LDA run on zircon-type lanthanum vanadate finished: conventional cell volume (24 atoms) = 347.2 Å³
HSEsol run on trigonal cadmium scandium tantalum oxide (Cd2ScTaO6) (No. 163) finished: volume of the unit cell (Z = 2) = 246.8 Å³
PBEsol run on Cr4GaInC2 (P-6m2) finished: volume of the unit cell = 91.73 Å³, number of formula units Z = 1
SevenNet-l3i5 (machine-learned potential) run on tetragonal Cu4BP (No. 123) finished: unit-cell volume (Z = 1) = 71.34 Å³
CHGNet 0.3.0 (machine-learned potential) run on monoclinic rubidium nickel lead oxide (Rb2NiPbO4) (No. 10) finished: volume of the unit cell = 125.8 Å³, number of atoms in the cell = 8
r²SCAN+D3(BJ) run on hexagonal Sn3Se4Te2 (No. 187) finished: volume of the conventional unit cell = 256.3 Å³, number of atoms in the cell = 9, volume per atom = 28.48 Å³
TM run on tetragonal Ba-Mg-Al compound BaMgAl (No. 139) finished: unit cell volume (12 atoms) = 369.8 Å³
MS-PBEl run on Ti2Zn2NiCuAl2 (P-4m2) finished: conventional cell volume = 111.2 Å³, number of atoms in the cell = 8
PBE+D3(BJ) run on Sb2STe2 (R3m) finished: unit cell volume (hexagonal axes, Z = 3) = 426.6 Å³, volume per atom = 28.44 Å³
PET-OMat-S (machine-learned potential) run on Ni2Si (Fm-3m) finished: unit cell volume = 149.4 Å³, number of formula units Z = 4
PBEsol run on monoclinic Ti2WSi2Ge4 (No. 5) finished: unit cell volume = 263.9 Å³, number of atoms in the cell = 18, volume per atom = 14.66 Å³
MACE-MPA-0 (machine-learned potential) run on orthorhombic molybdenum digermanide (MoGe2) (No. 62) finished: unit cell volume = 193.9 Å³, number of atoms in the cell = 12, volume per atom = 16.15 Å³
PET-OMat-S (machine-learned potential) run on monoclinic HfTiN2Se (No. 12) finished: volume of the unit cell (20 atoms) = 283.5 Å³, volume per atom = 14.17 Å³
PBEsol run on rhombohedral Ir-Cu-Al compound IrCu3Al3 (No. 160) finished: conventional cell volume (hexagonal axes, Z = 3) = 284.0 Å³
HSE06 run on hexagonal indium sesquioxide (In2O3) (No. 194) finished: volume of the unit cell = 133.5 Å³, number of atoms in the cell = 10
PBEsol run on Zr3C2 (Immm) finished: volume of the conventional unit cell = 152.9 Å³, number of atoms in the cell = 10, volume per atom = 15.29 Å³
r2SCAN run on orthorhombic calcium lanthanum gold silicide (CaLaAuSi3) (No. 38) finished: unit-cell volume = 528.7 Å³, number of formula units Z = 4, volume per atom = 22.03 Å³
r²SCAN+rVV10 run on rhombohedral yttrium carbodiimide (Y2(CN2)3) (No. 167) finished: conventional cell volume (hexagonal axes) = 1060 Å³, number of formula units Z = 6, volume per atom = 16.06 Å³
r2SCAN run on tetragonal Y2O(SeO3)2 (No. 87) finished: volume of the conventional unit cell (Z = 4) = 768.2 Å³, volume per atom = 17.46 Å³
r²SCAN+U+rVV10 run on triclinic rubidium copper tin chloride (RbCu2SnCl8) (No. 2) finished: unit cell volume = 314.3 Å³, number of formula units Z = 1, volume per atom = 26.19 Å³
LDA run on orthorhombic hafnium zirconium titanium oxide (HfZr2TiO8) (No. 65) finished: conventional cell volume = 282.3 Å³, number of formula units Z = 2
r2SCAN run on tetragonal Pd-Pb-Bi compound Pd2Pb13Bi2 (No. 87) finished: conventional cell volume (Z = 2) = 1029 Å³
r2SCAN run on monoclinic Ta6SiC3 (No. 11) finished: volume of the unit cell = 271.0 Å³, number of formula units Z = 2, volume per atom = 13.55 Å³
PBEsol run on HfTiBS (P63mc) finished: unit-cell volume (8 atoms) = 113.3 Å³